DFT results

At the PBEsol level, Al3W2 (space group I4/mmm) shows a cell volume V of 152.1 Å³, a number of atoms in the cell of 10 and a volume per atom of 15.21 Å³.
According to HSE06, Ba3SrCa4Sn4 (space group Pm) has a cell volume V of 451.5 Å³ and a number of formula units Z of 1.
According to MACE-MPA-0 (machine-learned potential), CdLaCuGa2 (space group I-4m2) has a cell volume V (10 atoms) of 211.1 Å³.
According to PBE, alpha-AlNaO2 has a cell volume V (hexagonal axes) of 117.1 Å³, a number of formula units Z of 3 and a volume per atom of 9.758 Å³.
According to r2SCAN, CaTi3O (space group Cmcm) has a cell volume V (20 atoms) of 372.0 Å³.
At the r2SCAN+U level, AgNiAlF6 (space group P-31c) shows a cell volume V of 234.5 Å³, a number of atoms in the cell of 18 and a volume per atom of 13.03 Å³.
According to LDA, TlLi2Cl3 (space group P-4m2) has a cell volume V (Z = 1) of 127.2 Å³.
At the SCAN level, NbHfP2 (space group R3m) shows a cell volume V (hexagonal axes) of 202.2 Å³ and a number of formula units Z of 3.
According to MS0, PbLi2GeSe3S (space group Cm) has a cell volume V (Z = 2) of 379.7 Å³.
According to PBEsol, CdZnLi2As2 (space group P-4m2) has a cell volume V of 111.4 Å³, a number of formula units Z of 1 and a volume per atom of 18.57 Å³.
At the r2SCAN level, AlSiCN (space group P3m1) shows a cell volume V (Z = 1) of 41.56 Å³.
According to PBEsol, Sn8AgCu (space group C222) has a cell volume V of 483.0 Å³ and a number of formula units Z of 2.
At the r2SCAN level, AlPtNi4Co4 (space group Cmmm) shows a cell volume V (Z = 2) of 227.6 Å³ and a volume per atom of 11.38 Å³.
At the r2SCAN level, wurtzite GaN (space group P63mc) shows a cell volume V of 46.76 Å³ and a number of formula units Z of 2.
At the r2SCAN+SOC level, ordered SnSe0.5S1.5 (space group R-3m) shows a cell volume V (hexagonal axes) of 883.9 Å³ and a number of atoms in the cell of 36.
According to PET-OMat-S (machine-learned potential), RhCoHf2 (space group P4/mmm) has a cell volume V of 66.16 Å³, a number of formula units Z of 1 and a volume per atom of 16.54 Å³.
At the LDA level, ReHf2S3Te3 (space group P3m1) shows a cell volume V (Z = 1) of 204.1 Å³ and a volume per atom of 22.67 Å³.
At the r2SCAN+rVV10 level, ZrSc2N3 (space group P2/m) shows a cell volume V of 276.2 Å³ and a number of formula units Z of 4.
According to r2SCAN, chalcopyrite InAgSe2 has a cell volume V (16 atoms) of 449.3 Å³ and a volume per atom of 28.08 Å³.
At the MACE-MPA-0 (machine-learned potential) level, ZnCd2Se3 (space group P3m1) shows a cell volume V (Z = 2) of 335.8 Å³.
According to r2SCAN, Ni5CaSi3 (space group Cm) has a cell volume V (18 atoms) of 255.1 Å³.
According to PBEsol, Au3In3N2Bi2 (space group P4mm) has a cell volume V of 205.9 Å³ and a number of formula units Z of 1.
At the LDA level, PdPtFe4 (space group F-43m) shows a cell volume V (24 atoms) of 284.8 Å³.
According to MACE-MPA-0 (machine-learned potential), Al2ZnO4 (space group I4/mmm) has a cell volume V (Z = 2) of 154.7 Å³ and a volume per atom of 11.05 Å³.